At the r²SCAN+rVV10 level, rutile TiO2 (P42/mnm) shows a volume of the unit cell (Z = 2) of 62.04 Å³.
According to r²SCAN+rVV10, In2Zn3K4Sb3 (P3m1) has a volume of the unit cell (Z = 1) of 385.0 Å³.
According to revPBE, CsCl-type AlRh has a volume of the unit cell of 27.46 Å³ and a number of formula units Z of 1.
At the mBEEF level, Nb3B4 (Immm) shows a volume of the unit cell of 143.9 Å³, a number of atoms in the cell of 14 and a volume per atom of 10.28 Å³.
At the r²SCAN level, In2Te2Se (R-3m) shows a volume of the unit cell (hexagonal axes) of 458.2 Å³ and a number of atoms in the cell of 15.
At the r²SCANh level, Ga2InN3 (Imm2) shows a volume of the unit cell (Z = 2) of 150.5 Å³.
At the r²SCAN level, Co4Fe5 (I4/mmm) shows a volume of the unit cell of 205.2 Å³ and a number of formula units Z of 2.
According to HSE, Sn3Si2 (R-3m) has a volume of the unit cell (hexagonal axes) of 857.5 Å³ and a number of formula units Z of 6.